RbNaSn₂P₂ in P6̄m2 by optB88-vdW → atomic volume 28.9 Å3/atom
CeNiGa in Pnma by r²SCAN → atomic volume 18.3 Å3/atom